Calculated properties

Task: estimate the r2SCAN + SOC result for MnNi₂Zn (Fm-3m, #225).
Answer: orbital moments (spins along a, Mn) 0.010 μB and orbital moments (spins along a, Ni) 0.036 μB

Q: What does r2SCAN+rVV10 give for P-3m1 Ta₂C(0001) grown on P6₃/mmc InSe(0001) (remark: this method failed a lab check: work of separation)?
A: The work of separation is 1.91 J/m².

Q: What does r²SCAN give for LiIr (P-6m2, #187)?
A: The mean Bader basin volume (Li) is 3.2 Å³ and the mean Bader basin volume (Ir) is 23.3 Å³.

Task: estimate the r2SCAN shifted to the HSE06 gap + SOC result for Rb3AuPb4 (Pmmn).
Answer: refractive index at long wavelengths 3.63, electronic permittivity 13.2, refractive index at 589 nm 3.47, birefringence at long wavelengths 1.245, birefringence at 589 nm 0.841 and onset of direct absorption at 1 per μm 0.81 eV

Q: What does GGA-PBEsol give for Ge₂N₂O (Imm2, #44)?
A: The static dielectric constant is 7.9.

Q: What does r²SCAN give for Pt₂Cl₅F₃ (Cm, #8)?
A: The elastic Debye temperature is 231.9 K.

Task: estimate the r2SCAN+rVV10 result for melt-quenched amorphous As₆Se₄₉Si₄₅ (remark: a learned potential made the glass).
Answer: density 3.32 g/cm³

Q: What does r²SCAN give for Ba₃Y₂O₅F₂ (I4/mmm, #139)?
A: The energy above hull is 21 meV/atom, the cohesive energy is 6.10 eV/atom and the density is 5.40 g/cm³.

Q: What does r2SCAN+rVV10 give for Fm-3m ScAs(100) grown on I4/mmm BaO₂(001)?
A: The shortest distance across is 2.27 Å and the interface dipole is 2.24 eV.

Task: estimate the r²SCAN result for Mg₃Ni₂Ge₃ (Cmcm, #63).
Answer: wavelength (dip in reflectance) 490 nm and reflectance (dip in reflectance) 46 %

Task: estimate the r²SCAN result for HfZrCu₂Ge₄ (P4mm, #99).
Answer: electrons per atom (filled shells, Ge 4s) 1.4, band centre from the Fermi level (filled shells, Ge 4s) -8.74 eV, electrons per atom (filled shells, Ge 4p) 2.9 and band centre from the Fermi level (filled shells, Ge 4p) -3.21 eV

Task: estimate the r²SCAN result for CsBeH₃ (C2/m, #12).
Answer: gap slope with pressure -72.0 meV/GPa, computed gap slope with log volume 0.93 eV, computed least direct gap slope with log volume 0.14 eV and hydrostatic bulk modulus 13.0 GPa

Task: estimate the GGA-PBEsol result for Rb2MgSnSe4 (I-4).
Answer: computed band gap 1.83 eV

Task: estimate the MACE-MPA-0+D3(BJ) (machine-learned potential) result for a neutral Ga-on-In antisite (GaIn) (next to 3 As and 1 Sb) in In₂Ga₃AsSb₄ (Cm, #8) (30 atoms per supercell, pure elements as reference).
Answer: formation energy -0.03 eV

Q: What does HSE give for C7H7N5O3 (P-1)?
A: The computed band gap is 4.07 eV.

Q: What does r²SCAN give for W₃Mn₃B₄ (Amm2, #38)?
A: The shear modulus is 196 GPa and the Young's modulus is 474 GPa.

Q: What does r²SCAN give for Si₂BAs (I-42d, #122)?
A: The bulk over shear modulus is 1.19, the longitudinal sound speed is 8.14 km/s, the transverse sound speed is 5.13 km/s, the mean sound speed is 5.65 km/s, the Debye temperature is 664 K and the minimum lattice thermal conductivity is 1.6 W/(m K).

Q: What does r²SCAN give for Sc₅TiAl₆ (Immm, #71)?
A: The field gradient Vzz (Ti) is -0.93 ×10²¹ V/m², the field gradient's asymmetry (Ti) is 0.56, the quadrupole coupling size (Ti) is 5.57 MHz and the highest NQR line (Ti) is 1.15 MHz.

Task: estimate the PET-MAD-S 1.6 (machine-learned potential) result for Mg4TeS3 (Cm).
Answer: shear modulus (Hill average) 17.88 GPa, Young's modulus (Hill average) 48.03 GPa, highest zone-centre vibration of the computed cell 344.5 cm⁻¹, energy of mixing from MgTe and MgS in the P63mc structure 46.31 meV/atom, Poisson's ratio (Hill average) 0.343 and longitudinal speed of sound in a polycrystal 5.312 km/s

Q: What does r2SCAN+U give for CsMnPO₄ (Pna2₁, #33)?
A: The field gradient Vzz (Cs) is 6.55 ×10²¹ V/m², the field gradient's asymmetry (Cs) is 0.66, the quadrupole coupling size (Cs) is 0.543 MHz, the highest NQR line (Cs) is 0.111 MHz, the field gradient Vzz (Mn) is 1.26 ×10²¹ V/m² and the field gradient's asymmetry (Mn) is 0.14.

Task: estimate the r2SCAN+rVV10 with HSE06 band edges result for a F-43m CdS(110)/F-43m AlAs(110) heterostructure (remark: this method missed its lab check).
Answer: conduction offset (film less substrate) -0.90 eV

Task: estimate the LDA result for L12 HfIr₃.
Answer: density of states within about 0.2 eV of the Fermi level 0.672 states/eV per atom and mean Fermi velocity 5.238 10⁵ m/s

Q: What does r²SCAN give for YbCdSn (P-62m, #189) (remark: metallic, and in good metals electrons carry most of the heat)?
A: The bulk over shear modulus is 1.71, the longitudinal sound speed is 3.29 km/s, the transverse sound speed is 1.88 km/s, the mean sound speed is 2.09 km/s, the Debye temperature is 211 K and the minimum lattice thermal conductivity is 0.45 W/(m K).

Task: estimate the r2SCAN+rVV10 result for CdIn2Se4 (P-42m).
Answer: electron density of states mass 0.15 m_e, effective density of conduction states at 300 K 1.5e+18 per cm³, distance to the next conduction band 1.35 eV, hole mass 0.93 m_e, hole density of states mass 3.6 m_e and effective density of valence states at 300 K 1.7e+20 per cm³